Simulation summary

Formula & Symmetry & Functional & Result \\
\hline
Cs₄Fe₅O₁₀ (cesium iron oxide) & I-4 & r2SCAN+U & cell volume V 711.4 Å³; number of formula units Z 2; volume per atom 18.72 Å³ \\
TiSi₄C₅ & P3m1 & r2SCAN+D3(BJ) & volume of the conventional unit cell 107.6 Å³; number of atoms in the cell 10; volume per atom 10.76 Å³ \\
KLaZr2O6 & Pmm2 & DFT (PBEsol) & unit cell volume 139.4 Å³; number of atoms in the cell 10; volume per atom 13.94 Å³ \\
Zn₈S₆SeTe & R3m & Stillinger-Weber (force field) & cell volume (hexagonal axes, 48 atoms) 1030 Å³ \\
AgCuTa₂S₆ (silver copper tantalum sulfide) & Cmmm & r2SCAN meta-GGA & cell volume (20 atoms) 396.4 Å³ \\
Co-Ni compound Co₂Ni₃ & I4/mmm & r2SCAN meta-GGA & unit cell volume (Z = 2) 105.9 Å³ \\
RbHCl₂ & I4/mcm & DFT (PBEsol) & unit cell volume (Z = 4) 410.2 Å³ \\
Mg-Fe-Pt compound MgFePt₂ & P4/mmm & r2SCAN+rVV10 & unit-cell volume (Z = 1) 58.20 Å³; volume per atom 14.55 Å³ \\
Sc-Au-Al compound Sc₂AuAl & P4/mmm & vdW-DF3-opt1 & conventional cell volume 76.70 Å³; number of atoms in the cell 4 \\
Li₃Co₂AuO₆ (lithium cobalt gold oxide) & C2/m & DFT (PBEsol) & cell volume V 223.5 Å³; number of atoms in the cell 24 \\
Ca2Ru3O10 & C2/m & r2SCAN meta-GGA & cell volume V 372.5 Å³; number of formula units Z 2 \\
BaSrF₂Br₂ & P4mm & PET-MAD-S 1.6 (machine-learned potential) & unit-cell volume (6 atoms) 142.3 Å³; volume per atom 23.72 Å³ \\
BaRh₂Ge₂As₄ & Pc & r2SCAN meta-GGA & cell volume 1572 Å³; number of atoms in the cell 72 \\
Ru-Sn compound RuSn₂ & P4/mmm & DFT (PBEsol) & unit cell volume 60.53 Å³; number of formula units Z 1 \\
YTeF & C2/m & r2SCAN+D3(BJ)-ATM & volume of the conventional unit cell (Z = 4) 290.5 Å³ \\
EuOsIrSi2 & I-4m2 & r2SCAN meta-GGA & volume of the conventional unit cell 172.7 Å³; number of atoms in the cell 10 \\